HSEsol run on AgInTe₂ chalcopyrite finished: unit-cell volume = 525.1 Å³, number of atoms in the cell = 16, volume per atom = 32.82 Å³
r2SCAN run on Ag (Fm-3m) finished: unit-cell volume (4 atoms) = 69.28 Å³, volume per atom = 17.32 Å³